Q: What does PET-OMat-S (machine-learned potential) give for Ta2V3Cr (#166)?
A: The unit-cell volume (hexagonal axes) is 267.2 Å³ and the number of formula units Z is 3.

Task: estimate the GGA-PBEsol result for Lu2NpSc2Pt5 (#63).
Answer: unit-cell volume (Z = 4) 782.4 Å³ and volume per atom 19.56 Å³

Task: estimate the DFT-LDA result for CaAg2P (#8).
Answer: unit-cell volume (8 atoms) 166.9 Å³

Task: estimate the OFR2 result for Mg6ZnAl (Cmmm).
Answer: unit-cell volume (16 atoms) 315.8 Å³

Task: estimate the GGA-PBEsol result for YErV2O8 (I-4).
Answer: unit-cell volume (Z = 2) 277.4 Å³

Task: estimate the r²SCAN+D3(BJ) result for NaLiMgTe2 (#156).
Answer: unit-cell volume (Z = 1) 136.5 Å³ and volume per atom 27.29 Å³

Q: What does r2SCAN meta-GGA give for CuAlSn2 (Cmce)?
A: The unit-cell volume (Z = 32) is 2683 Å³.

Task: estimate the HSE06 hybrid DFT result for Mg3Lu4Al (#123).
Answer: unit-cell volume 200.3 Å³ and number of formula units Z 1

Q: What does rVV10 give for Heusler Pd2ZrAl (Fm-3m)?
A: The unit-cell volume is 274.6 Å³ and the number of atoms in the cell is 16.

Task: estimate the r²SCAN+rVV10 result for V5Cr4Zn (P4/mmm).
Answer: unit-cell volume (10 atoms) 123.6 Å³

Q: What does r²SCAN+rVV10 give for TiSeI (#156)?
A: The unit-cell volume (Z = 1) is 79.41 Å³.

Q: What does r2SCAN meta-GGA give for Sr2Sc2O5 (#12)?
A: The unit-cell volume is 265.4 Å³ and the number of atoms in the cell is 18.

Task: estimate the r²SCAN+rVV10 result for RbNaIn2Te4 (#166).
Answer: unit-cell volume (hexagonal axes) 779.3 Å³ and number of formula units Z 3

Q: What does r2SCAN meta-GGA give for Mn2Pt2Ni3 (#65)?
A: The unit-cell volume (14 atoms) is 189.5 Å³ and the volume per atom is 13.54 Å³.

Q: What does r2SCAN meta-GGA give for Ni12P5 (I4/m)?
A: The unit-cell volume is 366.2 Å³, the number of formula units Z is 2 and the volume per atom is 10.77 Å³.

Task: estimate the r²SCAN+U result for Mn6Fe17O32 (C2/m).
Answer: unit-cell volume 1224 Å³ and number of formula units Z 2

Q: What does r2SCAN meta-GGA give for PaSc3Ru3 (#160)?
A: The unit-cell volume (hexagonal axes) is 400.5 Å³ and the number of formula units Z is 3.

Task: estimate the HSE06 hybrid DFT result for TaAl (#187).
Answer: unit-cell volume (2 atoms) 34.16 Å³

Task: estimate the r2SCAN meta-GGA result for Nb2Mo (#139).
Answer: unit-cell volume (Z = 2) 102.7 Å³

Task: estimate the SevenNet-0 (machine-learned potential) result for PtSO4 (#63) (remark: doubtful: it relaxed to a cell whose proportions differ from the given one's by over 8%).
Answer: unit-cell volume (Z = 4) 315.2 Å³

Q: What does r2SCAN meta-GGA give for Ca7Ti8TcO24 (Pm)?
A: The unit-cell volume is 446.4 Å³, the number of formula units Z is 1 and the volume per atom is 11.16 Å³.

Task: estimate the DFT-LDA result for SnGeS2Se2 (C2/m).
Answer: unit-cell volume (12 atoms) 262.4 Å³

Task: estimate the GGA-PBEsol result for MgScCuZn (F-43m).
Answer: unit-cell volume (Z = 4) 261.4 Å³ and volume per atom 16.34 Å³

Q: What does HSE06 hybrid DFT give for TiRuRh2 (#123)?
A: The unit-cell volume (Z = 1) is 55.01 Å³.

Task: estimate the r2SCAN meta-GGA result for ZnHg4Te5 (#160).
Answer: unit-cell volume (hexagonal axes) 1023 Å³ and number of atoms in the cell 30

Task: estimate the GGA-PBEsol result for Ag3GaO3 (R32).
Answer: unit-cell volume (hexagonal axes, 21 atoms) 301.9 Å³

Task: estimate the vdW-DF-cx result for GeHfO3 (#221).
Answer: unit-cell volume (5 atoms) 67.13 Å³

Q: What does r²SCAN+U+rVV10 give for Na4NiI6F (#8)?
A: The unit-cell volume (Z = 4) is 1520 Å³ and the volume per atom is 31.67 Å³.

Task: estimate the PET-OMat-S (machine-learned potential) result for HfTiGe2Si2 (#22).
Answer: unit-cell volume (24 atoms) 389.1 Å³

Task: estimate the GGA-PBEsol result for rock-salt LaS (#225).
Answer: unit-cell volume (8 atoms) 195.5 Å³

Task: estimate the GGA-PBEsol result for Fe4Pd5 (#139).
Answer: unit-cell volume 240.9 Å³ and number of atoms in the cell 18

Task: estimate the SevenNet-l3i5 (machine-learned potential) result for SiZr3O8 (Pmm2).
Answer: unit-cell volume 136.4 Å³, number of atoms in the cell 12 and volume per atom 11.36 Å³